Pt3Tl2Pb (P6/mmm)
functional: r²SCAN+rVV10
transport spin polarization (negative if minority spins dominate): 0.0 %
√⟨v_F²⟩: 7.11 10⁵ m/s
ωp,min over all directions: 3.96 eV
ρλ product: 12.8 10⁻¹⁶ Ω m²
product of bulk resistivity and mean free path along the most favourable axis: 7.3 10⁻¹⁶ Ω m²
ρλ along the worst axis: 20.4 10⁻¹⁶ Ω m²

Li5Pt4 (P-3m1)
functional: PBEsol
transport spin polarization (negative if minority spins dominate): 0.0 %

Li4IrPdPt2 (P-6m2)
functional: r²SCAN+rVV10
transport spin polarization (negative if minority spins dominate): 0.0 %
√⟨v_F²⟩: 7.61 10⁵ m/s
ωp,min over all directions: 1.13 eV
ρλ product: 10.0 10⁻¹⁶ Ω m²
product of bulk resistivity and mean free path along the most favourable axis: 6.8 10⁻¹⁶ Ω m²
ρλ along the worst axis: 144.7 10⁻¹⁶ Ω m²

ZrPdIn (P-62m)
functional: r²SCAN+rVV10
transport spin polarization (negative if minority spins dominate): 0.0 %
√⟨v_F²⟩: 2.82 10⁵ m/s
ωp,min over all directions: 0.89 eV
ρλ product: 29.8 10⁻¹⁶ Ω m²
product of bulk resistivity and mean free path along the most favourable axis: 11.6 10⁻¹⁶ Ω m²
ρλ along the worst axis: 138.9 10⁻¹⁶ Ω m²